Calculated properties

compound & symmetry & method & result \\
\hline
C$_{13}$H$_{14}$N$_6$O$_3$ & P$\bar{1}$ & r²SCAN+rVV10 shifted to the HSE06 gap & principal refractive index at 589 nm (12° from a) 1.58; n(589 nm) at 29° from the b axis 1.80; refractive index at 45° from [001] at a wavelength of 589 nm 1.86 \\
CaIrO$_4$ & Pc & r²SCAN shifted to the HSE06 gap & refractive index at 589 nm for light polarized along b 1.54; refractive index at 3° from [001] at a wavelength of 589 nm 2.30; 589 nm index of refraction with vibration direction approximately normal to (100) 4.21 \\
FrKI$_2$ & R$\bar{3}$m & r²SCAN+rVV10 shifted to the HSE06 gap & real part of the refractive index at 589 nm with the electric field perpendicular to c 1.77; real part of the refractive index for E ∥ c at 589 nm 1.78 \\
Pr$_2$SnS$_5$ & Pbam & r²SCAN shifted to the HSE06 gap & refractive index n along [100] at λ = 589 nm 3.23; refractive index at 589 nm for light polarized along b 3.03; real part of the refractive index for E ∥ c at 589 nm 3.05 \\